{"compound": "zinc blende AlN", "method": "DFT-PBEsol", "cell volume V (Z = 4) [Å³]": 83.90}